DFT results

DFT (r2SCAN) run on rhombohedral Ca3 Hf3 Mo1 N8 (space group #166) finished: Hf quadrupolar coupling constant CQ (absolute value) = 770 MHz, highest zero-field quadrupole resonance frequency of the Hf nuclei = 149 MHz, principal EFG component Vzz at the Mo site = 1.44 ×10²¹ V/m², EFG asymmetry parameter η at the Mo site = 0.00, Mo quadrupolar coupling constant CQ (absolute value) = 0.768 MHz, highest zero-field quadrupole resonance frequency of the Mo nuclei = 0.230 MHz
DFT (r2SCAN) run on tetragonal Ga1 Ir1 Pd1 Sc1 (space group #119) finished: Pd quadrupolar coupling constant CQ (absolute value) = 66.5 MHz, highest zero-field quadrupole resonance frequency of the Pd nuclei = 19.9 MHz, principal EFG component Vzz at the Ga site = 0.14 ×10²¹ V/m², EFG asymmetry parameter η at the Ga site = 0.00, Ga quadrupolar coupling constant CQ (absolute value) = 0.559 MHz, highest zero-field quadrupole resonance frequency of the Ga nuclei = 0.279 MHz
DFT (r2SCAN) run on orthorhombic Ge1 Hf1 (space group #63) finished: Ge quadrupolar coupling constant CQ (absolute value) = 30.7 MHz, highest zero-field quadrupole resonance frequency of the Ge nuclei = 4.98 MHz
DFT (r2SCAN) run on rhombohedral Ba1 O12 Ru3 (space group #161) finished: Ru quadrupolar coupling constant CQ (absolute value) = 114 MHz, highest zero-field quadrupole resonance frequency of the Ru nuclei = 32.9 MHz
DFT (r2SCAN) run on tetragonal Al4 Ba2 Ga3 Ge1 (space group #115) finished: Ge quadrupolar coupling constant CQ (absolute value) = 49.9 MHz, highest zero-field quadrupole resonance frequency of the Ge nuclei = 8.32 MHz
DFT (r2SCAN) run on SrMgCu (space group C2/m) finished: Mg quadrupolar coupling constant CQ (absolute value) = 5.80 MHz, highest zero-field quadrupole resonance frequency of the Mg nuclei = 1.59 MHz, principal EFG component Vzz at the Cu site = 3.94 ×10²¹ V/m², EFG asymmetry parameter η at the Cu site = 0.48, Cu quadrupolar coupling constant CQ (absolute value) = 21.0 MHz, highest zero-field quadrupole resonance frequency of the Cu nuclei = 10.9 MHz
DFT (r2SCAN) run on TaPt9In2 (space group P4/mmm) finished: In quadrupolar coupling constant CQ (absolute value) = 27.5 MHz, highest zero-field quadrupole resonance frequency of the In nuclei = 4.58 MHz
r²SCAN+rVV10 run on NiVTe5 (space group Cmcm) finished: V quadrupolar coupling constant CQ (absolute value) = 1.02 MHz, highest zero-field quadrupole resonance frequency of the V nuclei = 0.203 MHz
DFT (r2SCAN) run on tetragonal Ir4 La2 Sb1 Sn3 (space group #115) finished: Sb quadrupolar coupling constant CQ (absolute value) = 127 MHz, highest zero-field quadrupole resonance frequency of the Sb nuclei = 38.2 MHz
DFT (r2SCAN) run on Cs2KNp3O12 (space group R-3m) finished: K quadrupolar coupling constant CQ (absolute value) = 1.62 MHz, highest zero-field quadrupole resonance frequency of the K nuclei = 0.810 MHz, principal EFG component Vzz at the Np site = 111 ×10²¹ V/m², EFG asymmetry parameter η at the Np site = 0.16
DFT (r2SCAN) run on tetragonal Ba2 O6 Sc2 Sr1 (space group #139) finished: Sr quadrupolar coupling constant CQ (absolute value) = 24.5 MHz, highest zero-field quadrupole resonance frequency of the Sr nuclei = 4.08 MHz, principal EFG component Vzz at the Sc site = 5.87 ×10²¹ V/m², EFG asymmetry parameter η at the Sc site = 0.00, Sc quadrupolar coupling constant CQ (absolute value) = 31.2 MHz, highest zero-field quadrupole resonance frequency of the Sc nuclei = 6.69 MHz
r²SCAN+rVV10 run on monoclinic C10H12Cl2CuO6 (space group #15) finished: Cl quadrupolar coupling constant CQ (absolute value) = 72.5 MHz, highest zero-field quadrupole resonance frequency of the Cl nuclei = 36.3 MHz